Simulation summary

Ca₃Mn₅Cl₁₆ [Cm]
functional: r2SCAN+U+rVV10
magnetic moment: 0.21 μB per atom